Simulation summary

Formula, Symmetry, Case, Functional, Result
NiTe, P4/nmm, -, r2SCAN+rVV10, calculated E_g 0.00 eV
Dy8H, P-3m1, -, r2SCAN meta-GGA, density 8.45 g/cm3; D(E_F) 1.113 per eV per atom
CuPd₂Sb, P3m1, -, r2SCAN meta-GGA, lowest zone-center optical phonon frequency (negative if imaginary) 66.27 cm-1
RhFe₃, Fm3̄m, "double counting: fixed, kelvin: 1200", "PBEsol+DMFT at 1200 K with a fixed double counting, paramagnetic", "E_g (DMFT, paramagnetic) 0.0 eV; max. long-lived local moment m_z (DMFT, PM phase) 2.5 Bohr magnetons; maximum DMFT instantaneous local moment √⟨m_z²⟩ 2.73 Bohr magnetons"
SrIr2, Fd-3m, "+3% biaxial strain in the (001) plane, other dimensions held", PET-MAD-S 1.6 (machine-learned potential), total energy per atom referenced to zero strain 30.95 meV per atom; average in-plane stress (σ_xx + σ_yy)/2 (tensile > 0) 8.482 GPa
PtP₂H₂, P2₁/c, -, r2SCAN+rVV10, lowest zone-center optical phonon frequency 71 cm-1; highest zone-centre phonon wavenumber with the longitudinal-optical (LO) correction 1993 cm-1
Pb₃AgK, I4mm, -, DFT-LDA, formation energy per atom -0.10 eV atom⁻¹
ThCl₃, P6₃/m, -, HSE06 hybrid DFT, formation energy per atom -2.13 eV atom⁻¹
SnGaBr₃, R3̄, -, HSE06 hybrid DFT, calculated E_g 2.41 eV
CsCl, F-43m, -, PET-OMAD-S (machine-learned potential), energy per atom referenced to the CsCl-type structure 81.78 meV per atom
ScCsO₂, R3̄m, -, r2SCAN meta-GGA, mean atomic volume 16.1 A^3/atom
Si3As4, P-43m, "neutral As-on-Si antisite, 28-atom cell", DFT-LDA, average outward displacement of the defect's nearest neighbors 0.125 Å; maximum host-atom displacement Δr_max 0.137 Å